Q: What does r2SCAN give for V_Ta[0] (next to 2 Mo, 6 Ta and 6 W) in Mo2 Ta5 W5 (C2/m, monoclinic) (36-site supercell) (remark: doubtful: the result may have an error that comes from the set-up or the analysis)?
A: The average outward displacement of the defect's nearest neighbors is -0.035 Å.